- Ba2LaBiNi2Ru2O12 in R-3: DFT-r2SCAN unit-cell volume (hexagonal axes, Z = 6) 1501 Å³
- GeSi5 in I-4m2: Tersoff (force field) unit-cell volume 245.2 Å³, number of atoms in the cell 12
- bct Sn in I4/mmm: DFT (LDA) unit cell volume (2 atoms) 51.36 Å³
- rock-salt BaO in Fm-3m: PBEsol+D3(BJ) volume of the unit cell (Z = 4) 161.9 Å³
- SrMg2Au2Al2 in R-3m: DFT-HSE06 cell volume (hexagonal axes, Z = 3) 473.7 Å³, volume per atom 22.56 Å³
- Pb2Zr3N2 in R-3m: DFT-r2SCAN unit cell volume (hexagonal axes) 399.8 Å³, number of atoms in the cell 21
- Ag4Au3 in Immm: HSEsol volume of the unit cell (Z = 2) 235.9 Å³
- Sc2GeSe in R-3m: DFT-PBEsol volume of the unit cell (hexagonal axes, 12 atoms) 240.7 Å³
- Hf2BaSrO6 in P4/mmm: SevenNet-0 (machine-learned potential) cell volume V 145.1 Å³, number of atoms in the cell 10
- SnPrLi in P63mc: DFT-r2SCAN unit cell volume 155.7 Å³, number of atoms in the cell 6
- GaCsTe2 in Ama2: DFT-r2SCAN volume of the conventional unit cell 746.8 Å³, number of atoms in the cell 16
- In2Lu6S7O5 in P1: MACE-MPA-0 (machine-learned potential) unit cell volume (Z = 1) 398.0 Å³
- MgLi2Sb in F-43m: DFT-r2SCAN unit cell volume 329.0 Å³, number of formula units Z 4
- Pd3Ni3Cd2 in Pmmm: DFT-PBEsol conventional cell volume 112.0 Å³, number of atoms in the cell 8
- MAX-phase GaZr2C: r2SCAN+rVV10 unit-cell volume (Z = 2) 135.0 Å³, volume per atom 16.88 Å³
- Sc2SeS in R-3m: SCAN volume of the unit cell (hexagonal axes, 12 atoms) 228.3 Å³, volume per atom 19.03 Å³
- Ta2Ru2SiGe in Pm: DFT-PBEsol unit-cell volume 89.16 Å³, number of atoms in the cell 6, volume per atom 14.86 Å³
- AgBS2 in I-42d: PET-OMat-S+D3(BJ) (machine-learned potential) volume of the conventional unit cell (Z = 4) 251.6 Å³
- tetragonal TlS in I4/mcm: vdW-DF unit-cell volume (Z = 8) 483.8 Å³
- CaZr(BO3)2 in R-3: DFT-r2SCAN volume of the conventional unit cell (hexagonal axes) 340.5 Å³, number of atoms in the cell 30, volume per atom 11.35 Å³
- HfBa2OS3 in Pnma: DFT-r2SCAN conventional cell volume (Z = 4) 816.5 Å³
- Ag5CuAs2S8 in C2: PET-MAD-S 1.6 (machine-learned potential) conventional cell volume (Z = 2) 699.9 Å³
- Mg2CeSi2 in P4/mmm: DFT-PBEsol conventional cell volume 100.5 Å³, number of formula units Z 1
- SnSi3O8 in P-4m2: MACE-MPA-0 (machine-learned potential) conventional cell volume 237.0 Å³, number of atoms in the cell 12, volume per atom 19.75 Å³
- TaSe2 in C2/m: BEEF-vdW volume of the unit cell (18 atoms) 422.7 Å³
- MoHf4N4 in I4/m: DFT-r2SCAN unit-cell volume 221.9 Å³, number of atoms in the cell 18
- Ga2In8AsP3Sb6 in Pm: PET-MAD-S 1.6 (machine-learned potential) volume of the conventional unit cell (20 atoms) 603.7 Å³
- PtBa4O6 in R-3c: DFT-r2SCAN cell volume (hexagonal axes) 1155 Å³, number of formula units Z 6
- ZnSn2CaSe4 in P4mm: rev-vdW-DF2 unit cell volume (Z = 1) 207.6 Å³
- AlNa2BSe4 in I-4: r2SCAN-L unit cell volume 364.8 Å³, number of formula units Z 2
- ZnNiRhCa2 in Cm: SevenNet-0 (machine-learned potential) unit-cell volume 201.4 Å³, number of atoms in the cell 10
- SnGe3 in Imm2: DFT (LDA) unit cell volume (16 atoms) 391.5 Å³, volume per atom 24.47 Å³